First-principles data

half-Heusler YNiBi, temperature: 300
functional: r2SCAN
max. principal κ_L (300 K, BTE, r2SCAN): 7.39 W/(m K)
mean κ_lat at 300 K with no phonon–isotope scattering (r2SCAN phonon BTE): 7.46 W/(m K)
r2SCAN BTE 4ph share of heat-carrying phonon scattering at T = 300 K: 5.7 %
thermal-conductivity-weighted median phonon mean free path at 300 K from r2SCAN BTE calculations: 33.1 nm
phononic thermal conductivity κ_ph parallel to the crystallographic a axis at 300 K from the BTE at the r2SCAN level: 7.39 W/(m K)
BTE-calculated b-direction phonon thermal conductivity κ_ph at 300 K in r2SCAN: 7.39 W/(m K)